Computed values

Compound, Space group, Method, Cell volume V [Å³], Number of atoms in the cell, Volume per atom [Å³]
Cr2SSe, P4mm, rev-vdW-DF2, 70.12, 4, 17.53